DFT results

Q: What does HSE06 give for CaY2Au3 (space group P4/mmm, #123)?
A: The volume of the conventional unit cell is 141.8 Å³, the number of formula units Z is 1 and the volume per atom is 23.64 Å³.

Task: estimate the HSE06 result for Cu4Mo5O17 (space group P-1, #2).
Answer: unit cell volume (52 atoms) 646.9 Å³

Q: What does r2SCAN give for Au2CdSiS3Te (space group Cm, #8)?
A: The cell volume V (Z = 2) is 386.9 Å³.

Task: estimate the r2SCAN result for ScTaN2 (space group P63/mmc, #194).
Answer: unit cell volume (8 atoms) 85.76 Å³

Q: What does PBE give for elemental silver (Ag) (space group Fm-3m, #225)?
A: The volume of the conventional unit cell (4 atoms) is 71.44 Å³.

Task: estimate the LDA result for Ca2Ag3Ga (space group R-3m).
Answer: volume of the conventional unit cell (hexagonal axes) 357.2 Å³ and number of formula units Z 3

Task: estimate the WC result for D022 tantalum trialuminide.
Answer: unit-cell volume 125.1 Å³, number of atoms in the cell 8 and volume per atom 15.64 Å³

Task: estimate the PBEsol result for PdNi3 (space group Cmmm, #65).
Answer: volume of the unit cell (8 atoms) 92.56 Å³